Formula & Symmetry & Functional & Result \\
\hline
Al2YLaO6 & P4/mmm, tetragonal & SevenNet-0 (machine-learned potential) & cell volume V 106.8 Å³; number of atoms in the cell 10; volume per atom 10.68 Å³ \\
GaIn3Sb2P2 & Amm2, orthorhombic & r²SCAN+D3(BJ) & unit cell volume 451.1 Å³; number of formula units Z 2 \\
rock-salt BaSe & Fm-3m & PBEsol & unit-cell volume 281.0 Å³; number of atoms in the cell 8 \\
Si3N4 & Pnma, orthorhombic & r2SCAN & volume of the unit cell (28 atoms) 286.4 Å³ \\
Sr7Ti2O11 & I4/mmm & r2SCAN & cell volume V (40 atoms) 595.6 Å³; volume per atom 14.89 Å³ \\
1T-SnSe2 & P-3m1, trigonal & PBE+D3 & cell volume 80.65 Å³; number of atoms in the cell 3; volume per atom 26.88 Å³ \\
MgO & - & LDA+U & conventional cell volume 72.07 Å³; number of formula units Z 4 \\
GaYbGe & P6_3/mmc, hexagonal & r2SCAN & unit-cell volume 252.0 Å³; number of formula units Z 4 \\
orthorhombic SiS2 & Ibam, orthorhombic & r²SCAN+rVV10 & unit-cell volume 292.0 Å³; number of atoms in the cell 12; volume per atom 24.33 Å³ \\
TmPdPb & P-62m & PBE & cell volume V (Z = 3) 202.8 Å³ \\
AlTaHf & P6_3/mmc, hexagonal & HSE06 & cell volume V (6 atoms) 109.5 Å³ \\
SnBeLi2Te4 & I-4, tetragonal & r²SCAN+rVV10 & unit cell volume 467.2 Å³; number of atoms in the cell 16 \\